Calculations on RuAl(110) on NbC(110) (rock salt structure) with r2SCAN+rVV10 yield a work of separation of 4.14 J/m², a work of adhesion (at most twice the metal's surface energy) of 4.14 J/m², a contact angle of 57.7 degrees and a spacing of 1.82 Å.
With DFT-r2SCAN, we obtain for ilmenite-type LiAsO3 [R-3] (at 600 K) a median speed (heat carriers along the worst direction) of 2.9 km/s and a median lifetime (heat carriers along the worst direction) of 5.5 ps.
Calculations on Ni4Ga3Al [Cm] (no spin) with DFT-r2SCAN yield a formation energy of -0.40 eV/atom.
Calculations on GdAlCl6 [C2] with r2SCAN+rVV10 yield a site moments (Gd) of 6.94 μB.
With DFT-PBEsol, we obtain for RbKBaSrI6 [R3] a volume of 49.6 Å³/atom.
Calculations on NaInCr2O8·2H2O [C2/m] with DFT-r2SCAN yield an energy above hull of 0.0 meV/atom, a cohesive energy of 4.29 eV/atom and a density of 3.30 g/cm³.
Calculations on LiSr2MnH6 [Fm-3m] with r2SCAN shifted to the HSE06 gap yield an onset of direct absorption at 10 per μm of 4.22 eV, a direct absorption at 589 nm of 0.00 per μm and an efficiency of an ideal solar cell 0.5 μm thick by direct absorption of 1.1 %.
With DFT-r2SCAN, we obtain for Mg8CuZn2 [C2/m] a resistivity times mean free path along worst axis of 13.4 ×10⁻¹⁶ Ω m².
Calculations on the point defect H_{i} in BaYAgSe3 [Cmcm] (in the growth that favours it most) with r2SCAN+rVV10 with HSE06 band edges yield a formation energy with Fermi level in mid gap of 1.87 eV.
With r2SCAN+rVV10, we obtain for Si42C42N16 glass (ρ = 2.716 g/cm³) (remark: a learned potential made the glass) a pressure of -6.5 GPa.
Calculations on TaMo2O6 [Pna2_1] with r2SCAN+U yield a formation energy of -2.47 eV/atom.
Calculations on Al2SeSCl2 [Pm] with TPSS yield a hole mass (harmonic mean over directions) of 0.973 m_e and a median energy of the optical transitions of 7.680 eV.
Calculations on MgGa2SiN4 [I-42m] with DFT-r2SCAN (remark: signs depend on the cell's orientation) yield a piezoelectric stress coefficient (e14) of -0.45 C/m² and a piezoelectric stress coefficient (e36) of -0.73 C/m².
With r2SCAN+U, we obtain for MnAlBO5 [Pnnm] a magnetic moment of 0.00 μB/atom.
With DFT-r2SCAN, we obtain for Zr4CoNiBi2 [Pm] a largest spin moment within a sphere of 1.25 μB.
With r2SCAN+rVV10, we obtain for Sr4N2IBr [R-3m] a computed band gap of 2.20 eV.